Crystal  Space group  Method  Real relative permittivity (n² − k²) at 633 nm  Optical dielectric constant (imaginary part, 633 nm)
V4MnRu  P4/mmm, No. 123  r2SCAN  8.5  35
UAu2  P6/mmm, No. 191  r2SCAN  -0.79  20